{"formula": "NiCu6", "sg": "C2/m", "xc": "SevenNet-l3i5 (machine-learned potential)", "unit-cell volume (14 atoms) [Å³]": 163.0, "volume per atom [Å³]": 11.64}
{"formula": "SnSi2Ge3", "sg": "Cmc21", "xc": "PET-MAD-S 1.6 (machine-learned potential)", "unit cell volume (24 atoms) [Å³]": 564.6}
{"formula": "RuNi2Cu", "sg": "P-6m2", "xc": "PET-OMat-S (machine-learned potential)", "unit cell volume [Å³]": 47.81, "number of formula units Z": 1}
{"formula": "ScGe2SbS5", "sg": "P3m1", "xc": "LDA", "cell volume (9 atoms) [Å³]": 181.9}
{"formula": "Pb3SSeTe", "sg": "Imm2", "xc": "PET-OMat-S (machine-learned potential)", "unit-cell volume (Z = 2) [Å³]": 370.2}
{"formula": "zinc germanium phosphide (ZnGeP2)", "sg": "Pmn21", "xc": "HSE", "volume of the unit cell (8 atoms) [Å³]": 162.0}
{"formula": "NaCa6Ni3O12", "sg": "C2", "xc": "r²SCANh", "conventional cell volume (44 atoms) [Å³]": 499.4, "volume per atom [Å³]": 11.35}
{"formula": "NbW", "sg": "Pm-3m", "xc": "GGA-PBE", "cell volume (Z = 1) [Å³]": 33.96}